Computed values

SrMg$_3$SiN$_4$ (I4$_1$/a, no. 88), C substitutional on N, 16f site at (0.05, 0.08, 0.2) | r²SCAN with HSE06 band edges | number of unpaired electrons (q = +1) 2 | number of unpaired electrons (q = 0) 1 | number of unpaired electrons (q = -1) 0.00
MgSn2O5 (Cmcm), O vacancy, site 8f at 0 0.05 0.12 | r²SCAN with HSE06 band edges (remark: further charges may be stable) | number of unpaired electrons (q = +2) 0.00 | number of unpaired electrons (q = +1) 1 | number of unpaired electrons (q = 0) 0.00
SrSnSi3O9 (P-6c2), Si vacancy | r²SCAN with HSE06 band edges | number of unpaired electrons (q = -4) 0.00
Ag$_2$BeSnSe$_4$ (silver beryllium tin selenide) (I$\bar{4}$, no. 82), Be vacancy | r²SCAN+rVV10 with HSE06 band edges (remark: further charges may be stable) | number of unpaired electrons (q = 0) 0.00 | number of unpaired electrons (q = -1) 1 | number of unpaired electrons (q = -2) 0.00